Ti14Ge3N12 [P-6m2] | a learned potential, on slabs that it relaxed and DFT didn't | mean surface energy of the equilibrium shape, from slabs that a learned potential relaxed and DFT didn't 1.98 J/m² | share of the equilibrium shape on its main form of face, from slabs that a learned potential relaxed and DFT didn't 41 % | flatness of the equilibrium shape, from slabs that a learned potential relaxed and DFT didn't 1.8 | elongation of the equilibrium shape, from slabs that a learned potential relaxed and DFT didn't 1 | sphericity of the equilibrium shape, from slabs that a learned potential relaxed and DFT didn't 0.88